Calculated properties

Crystal, Space group, System, Functional, Remark, ΔEf [eV]
La6P2Se3S, C2/m, "neutral vacancy on the sulfur sublattice (V_S), S-rich limit", r²SCAN+rVV10, -, 5.6
AlIn2Sr2, C2/m, "neutral interstitial hydrogen (H_i), 30-atom simulation cell, with respect to the elemental phases", SOGGA11, doubtful: it includes the strain energy of another functional's geometry, 0.2
Cu7Zn, Fm-3m, "neutral Cu-on-Zn antisite, 32-atom cell, Cu-rich", r²SCAN+D3(BJ), -, -0.1
sigma-Ni2P2O7, -, "neutral vacancy on the nickel sublattice (V_Ni), 44-atom simulation cell, with respect to the elemental phases", HSE06, not the ground state; doubtful: it includes the strain energy of another functional's geometry, 7.3
ScZnCrO4, Imma, "neutral Zn vacancy, 28-atom cell, from the pure elements", PBEsol, -, 2.9
Au2Nb, P6/mmm, "neutral vacancy on the niobium sublattice (V_Nb), Nb-rich limit", r2SCAN, -, 1.9
WTe2, Pmn21, "neutral vacancy on the tellurium sublattice (V_Te), under Te-rich growth conditions, 2a site at x = 0, y = 0.66, z = 0.09", r²SCAN+rVV10, -, 2.3
Cu5AlP, P4/mmm, "neutral Al vacancy, 28-atom cell, from the pure elements", PBEsol, -, 2.1